DFT results

compound, space group, functional, rms vibrational amplitude of oxygen in the c direction at 298 K [Å], square root of the mean-square displacement (MSD) of O along an axis normal to c at 298 K [Å], rms vibrational amplitude of fluorine in the c direction at 298 K [Å], square root of the mean-square displacement (MSD) of F along an axis normal to c at 298 K [Å]
K3Si(NO3)F6, P6_3/mmc, DFT (r2SCAN), 0.165, 0.136, 0.172, 0.159